Computed values

At the r²SCAN level, O as an interstitial at the interface of NiGe(212) on Ge(001) (0.78×10¹⁴ per cm²) (remark: another sort of site lies lower; the Fermi level reaches a band edge; an idealized interface; this method failed its lab check) shows a shift of the electron barrier (doped less clean) of -0.01 eV.